Computed values

- TiFeLaBaO6 (F-43m, No. 216): r2SCAN+U magnetic moment per formula unit 0.00 μB